First-principles data

Q: What does PBEsol+DMFT give for CoPtSi (space group P4/nmm)?
A: The linear specific heat coefficient γ is 7.728 mJ/(mol K²).

Q: What does DFT-r2SCAN give for Co₃Sc₂Si₅ (space group C2/c, monoclinic)?
A: The E_above_hull is 0.0 meV per atom, the cohesive energy is 5.24 eV atom⁻¹, the Fermi-level density of states is 0.28 per eV per atom, the γ_bare is 6.7 mJ/(mol K²) and the ρ is 4.99 g cm⁻³.